Computed values

We ran r2SCAN shifted to the HSE06 gap on PtAu(SO4)2 in C2/m and found that its calculated absorption onset energy minus bandgap is 0.19 eV, its energy at which direct absorption first reaches 10 per micrometre is 1.94 eV and its η_max of an ideal 0.5 μm thick solar cell (direct transitions only) is 21.5 %.
We ran r2SCAN shifted to the HSE06 gap on ErZn3P3 in #194 (remark: 4f levels left out) and found that its calculated absorption onset energy minus bandgap is 1.32 eV, its energy at which direct absorption first reaches 10 per micrometre is 2.45 eV, its absorption coefficient at 589 nm from direct transitions is 0.19 per μm and its η_max of an ideal 0.5 μm thick solar cell (direct transitions only) is 5.4 %.
When C11H9ClCuN9 in #11 is calculated with r2SCAN+rVV10 shifted to the HSE06 gap, the calculated absorption onset energy minus bandgap is 0.05 eV, the energy at which direct absorption first reaches 10 per micrometre is 0.44 eV, the absorption coefficient at 589 nm from direct transitions is 2.9 per μm and the η_max of an ideal 0.5 μm thick solar cell (direct transitions only) is 6.7 %.
When BaSrHgSb2 in Cmc21 is calculated with r2SCAN shifted to the HSE06 gap + SOC, the calculated absorption onset energy minus bandgap is 0.16 eV, the energy at which direct absorption first reaches 10 per micrometre is 1.74 eV, the absorption coefficient at 589 nm from direct transitions is 22 per μm and the η_max of an ideal 0.5 μm thick solar cell (direct transitions only) is 11.7 %.
We ran r2SCAN+rVV10 shifted to the HSE06 gap on C32H34N4O2 in #2 and found that its calculated absorption onset energy minus bandgap is 0.04 eV, its energy at which direct absorption first reaches 10 per micrometre is 2.62 eV, its absorption coefficient at 589 nm from direct transitions is 0.00 per μm and its η_max of an ideal 0.5 μm thick solar cell (direct transitions only) is 9.8 %.
When Ba2AgSbO6 in #87 is calculated with r2SCAN shifted to the HSE06 gap, the calculated absorption onset energy minus bandgap is 0.18 eV, the energy at which direct absorption first reaches 10 per micrometre is 2.11 eV, the absorption coefficient at 589 nm from direct transitions is 8.9 per μm and the η_max of an ideal 0.5 μm thick solar cell (direct transitions only) is 19.4 %.